Q: What does r²SCAN+rVV10 give for Ag$_2$ZnGeTe$_4$ [I$\bar{4}$] (temperature: 300)?
A: The lattice thermal conductivity along c at 300 K by the Boltzmann equation in r2SCAN is 1.15 W/(m K).

Q: What does PBEsol give for ZnCd$_4$Se$_5$ [I$\bar{4}$]?
A: The elastic Debye temperature is 197.4 K.

Task: estimate the r2SCAN result for BaAg$_3$Sn [Imma].
Answer: electrons per atom (filled shells, Sn 5p) 3.6 and band centre from the Fermi level (filled shells, Sn 5p) -2.34 eV

Task: estimate the GW (G0W0@r²SCAN) result for monoclinic AgCNS (-3% [100] uniaxial strain).
Answer: theoretical smallest direct gap 4.167 eV